DFT results

| compound | symmetry | theory | result |
|---|---|---|---|
| PdNi2CoN | #123 | r²SCAN | unit cell volume 53.90 Å³; number of formula units Z 1 |
| CdCa2N2 | #139 | r²SCAN | unit cell volume 171.3 Å³; number of atoms in the cell 10; volume per atom 17.13 Å³ |